First-principles data

Within r²SCAN, CoPt2NiAl4 in Cmmm is found to have a cell volume V of 207.0 Å³ and a number of formula units Z of 2.

Within PET-OMAD-S (machine-learned potential), orthorhombic BaGe₂PdSi in Fmm2 is found to have a unit cell volume of 410.1 Å³, a number of formula units Z of 4 and a volume per atom of 20.50 Å³.

Within LDA, Ti2GeSi3 in C2 is found to have a unit cell volume (12 atoms) of 167.2 Å³.

Within TM, triclinic AsBe₂P₇ in P1 is found to have a unit cell volume of 170.5 Å³ and a number of formula units Z of 1.

Within PBEsol, cubic AgCuPdSn in F4̄3m is found to have a unit cell volume (16 atoms) of 254.4 Å³.

orthorhombic Ag₂CaGeO₄ in I222 was studied in SevenNet-0 (machine-learned potential), where its cell volume (16 atoms) equals 233.4 Å³ and its volume per atom equals 14.59 Å³.

Within Stillinger-Weber (force field), Hg4ZnSe5 in R3m is found to have a volume of the unit cell (hexagonal axes) of 807.8 Å³, a number of formula units Z of 3 and a volume per atom of 26.93 Å³.

Within PET-OMat-S (machine-learned potential), tetragonal Co₂Sc₃Zn in P4/mmm is found to have a volume of the unit cell of 98.59 Å³ and a number of formula units Z of 1.

Within HSEsol, tetragonal SSb₄Sc₅ in I4/m is found to have a unit cell volume (Z = 2) of 460.4 Å³ and a volume per atom of 23.02 Å³.

Within HSE06, Ca3Mg3Ag2Au4 in Cm is found to have a unit cell volume (Z = 2) of 548.1 Å³.

orthorhombic PSTm in Pnma was studied in r²SCAN, where its volume of the conventional unit cell equals 457.2 Å³, its number of formula units Z equals 8 and its volume per atom equals 19.05 Å³.

Within PBEsol, Sc2RhAu in P4/mmm is found to have a volume of the conventional unit cell (4 atoms) of 70.19 Å³.

rhombohedral NiPtSi₄ in R3̄m was studied in PBE, where its cell volume (hexagonal axes, 18 atoms) equals 270.1 Å³.

rutile IrO₂ was studied in PET-MAD-S 1.6 (machine-learned potential), where its cell volume equals 63.86 Å³ and its number of formula units Z equals 2.

Au4SbPBi2 in I-4 was studied in PBEsol, where its unit cell volume equals 395.0 Å³, its number of atoms in the cell equals 16 and its volume per atom equals 24.69 Å³.

hexagonal AgAl₆Co in P6̄m2 was studied in PBEsol, where its cell volume (Z = 1) equals 126.0 Å³.

Within PET-OMat-S (machine-learned potential), hexagonal Mn₂NiPdSb₂ in P6̄2m is found to have a unit cell volume (Z = 3) of 315.2 Å³.

trigonal Fe₅O₁₁OsSr in P3̄m1 was studied in r2SCAN+U, where its volume of the conventional unit cell (Z = 2) equals 398.9 Å³.

Within HSE06+D3, Na2HfI6 in R-3 is found to have a unit-cell volume (hexagonal axes, 27 atoms) of 1059 Å³.

orthorhombic HfNbPb₂S₆ in Pmm2 was studied in PBE, where its unit-cell volume (Z = 1) equals 254.0 Å³ and its volume per atom equals 25.40 Å³.

Within r2SCAN, at 300 K with vibrations, MgIn2S4 in Imma is found to have a cell volume V (28 atoms) of 629.2 Å³.

monoclinic HgSe₃Sr₂ in Cc was studied in r2SCAN+rVV10, where its volume of the conventional unit cell equals 691.9 Å³ and its number of atoms in the cell equals 24.

Within LAK, Tl2Hg3Se4 in C2/c is found to have a cell volume V of 1183 Å³, a number of atoms in the cell of 36 and a volume per atom of 32.87 Å³.

LiRh2Ge in Immm was studied in TM, where its volume of the conventional unit cell (8 atoms) equals 100.1 Å³ and its volume per atom equals 12.51 Å³.

Within r²SCAN, monoclinic AsO₂ in C2/c is found to have a cell volume of 250.5 Å³ and a number of atoms in the cell of 24.

orthorhombic C₂NbTa in Pmm2 was studied in PBEsol, where its unit cell volume (8 atoms) equals 90.72 Å³.

Within AM05, CsRbF2 in P4/mmm is found to have a unit-cell volume of 88.79 Å³ and a number of atoms in the cell of 4.

tetragonal Co₄FeGa₃ in P4/mmm was studied in HSE06 (remark: doubtful), where its unit-cell volume equals 96.24 Å³ and its number of formula units Z equals 1.

hexagonal Ce₂CoSi₃ in P6/mmm was studied in r²SCAN, where its volume of the conventional unit cell (Z = 2) equals 234.7 Å³.

Within optB86b-vdW, monoclinic Au₄S₆SiSn in Cm (remark: doubtful: it relaxed to a cell whose proportions differ from the given one's by over 8%) is found to have a conventional cell volume of 566.6 Å³, a number of atoms in the cell of 24 and a volume per atom of 23.61 Å³.

Within HSE06+D3, wurtzite-derived Mg₂N₃Sb in Cmc2₁ is found to have a unit cell volume of 312.0 Å³, a number of formula units Z of 4 and a volume per atom of 13.00 Å³.

hexagonal Al₂H₉K₃ in P6₃/mmc was studied in r²SCAN, where its unit cell volume (28 atoms) equals 392.8 Å³.